| crystal | symmetry | functional | result |
|---|---|---|---|
| Ba2Pt4AuGe3 | P-4m2 | r²SCAN | Ba 5d PDOS at EF (states/eV/Ba atom) 0.44; Pt 5d PDOS at EF (states/eV/Pt atom) 0.33; Au 5d PDOS at EF (states/eV/Au atom) 0.13; Ge 4s PDOS at EF (states/eV/Ge atom) 0.055; Ge 4p PDOS at EF (states/eV/Ge atom) 0.59 |
| MnRh₂ | Pnma | r²SCAN | Mn 3d PDOS at EF (states/eV/Mn atom) 0.45; Rh 4d PDOS at EF (states/eV/Rh atom) 1.11 |
| SrPtGa₆ | P4/mmm | r²SCAN | Sr 4d PDOS at EF (states/eV/Sr atom) 0.23; Pt 5d PDOS at EF (states/eV/Pt atom) 0.12; Ga 4s PDOS at EF (states/eV/Ga atom) 0.042; Ga 4p PDOS at EF (states/eV/Ga atom) 0.23 |
| SrY2Ni4Ga2 | C2/m | r²SCAN | Sr 4d PDOS at EF (states/eV/Sr atom) 0.30; Y 4d PDOS at EF (states/eV/Y atom) 0.71; Ni 3d PDOS at EF (states/eV/Ni atom) 0.53; Ga 4s PDOS at EF (states/eV/Ga atom) 0.029; Ga 4p PDOS at EF (states/eV/Ga atom) 0.49 |
| Rh₂GeAs | Pmc2₁ | r²SCAN | Rh 4d PDOS at EF (states/eV/Rh atom) 0.18; Ge 4s PDOS at EF (states/eV/Ge atom) 0.022; Ge 4p PDOS at EF (states/eV/Ge atom) 0.097; As 4s PDOS at EF (states/eV/As atom) 0.024; As 4p PDOS at EF (states/eV/As atom) 0.13 |
| ordered Mg₀.₅Zn₄.₅Cu | P6/mmm | r²SCAN | Cu 3d PDOS at EF (states/eV/Cu atom) 0.045; Zn 3d PDOS at EF (states/eV/Zn atom) 0.005 |
| Y₁₀RuCd₃ | P6₃/mmc | r²SCAN | Y 4d PDOS at EF (states/eV/Y atom) 0.75; Ru 4d PDOS at EF (states/eV/Ru atom) 0.20; Cd 4d PDOS at EF (states/eV/Cd atom) 0.013 |
| MgZr₅In₃ | P6₃/mcm | r²SCAN | Zr 4d PDOS at EF (states/eV/Zr atom) 1.13; In 5s PDOS at EF (states/eV/In atom) 0.014; In 5p PDOS at EF (states/eV/In atom) 0.17 |
| Ba₂InSn₃ | Cm | r²SCAN | Ba 5d PDOS at EF (states/eV/Ba atom) 0.46; In 5s PDOS at EF (states/eV/In atom) 0.069; In 5p PDOS at EF (states/eV/In atom) 0.45; Sn 5s PDOS at EF (states/eV/Sn atom) 0.024; Sn 5p PDOS at EF (states/eV/Sn atom) 0.30 |
| Y₆GeAs₃S₂ | C2/m | r²SCAN | Y 4d PDOS at EF (states/eV/Y atom) 0.28; Ge 4s PDOS at EF (states/eV/Ge atom) 0.001; Ge 4p PDOS at EF (states/eV/Ge atom) 0.17; As 4s PDOS at EF (states/eV/As atom) 0.001; As 4p PDOS at EF (states/eV/As atom) 0.066; S 3p PDOS at EF (states/eV/S atom) 0.037 |
| Sc3ZnC4 | Immm | r²SCAN | Sc 3d PDOS at EF (states/eV/Sc atom) 0.29; Zn 3d PDOS at EF (states/eV/Zn atom) 0.023; C 2p PDOS at EF (states/eV/C atom) 0.22 |
| YMg₄Cu | Cmmm | r²SCAN | Y 4d PDOS at EF (states/eV/Y atom) 1.12; Cu 3d PDOS at EF (states/eV/Cu atom) 0.073 |
| Y2Ir3Ge4 | Cmce | r²SCAN | Y 4d PDOS at EF (states/eV/Y atom) 0.40; Ir 5d PDOS at EF (states/eV/Ir atom) 0.38; Ge 4s PDOS at EF (states/eV/Ge atom) 0.021; Ge 4p PDOS at EF (states/eV/Ge atom) 0.24 |
| CuBSe2 | C2/m | r²SCAN | Cu 3d PDOS at EF (states/eV/Cu atom) 0.17; B 2p PDOS at EF (states/eV/B atom) 0.018; Se 4p PDOS at EF (states/eV/Se atom) 0.20 |
| YbMg₂ | P6₃/mmc | r²SCAN | Yb 5d PDOS at EF (states/eV/Yb atom) 0.90; Yb 4f PDOS at EF (states/eV/Yb atom) 1.04 |
| IrZn₄ | Im3̄m | r²SCAN | Ir 5d PDOS at EF (states/eV/Ir atom) 0.32; Zn 3d PDOS at EF (states/eV/Zn atom) 0.010 |